Calculations on PtTe<sub>2</sub> (platinum ditelluride) (space group P-3m1, no. 164) with LDA yield a volume of the conventional unit cell (Z = 1) of 71.35 Å³.

Calculations on ZrNbS<sub>3</sub>Te (space group P3m1, no. 156) with LDA yield a cell volume V (6 atoms) of 128.1 Å³ and a volume per atom of 21.35 Å³.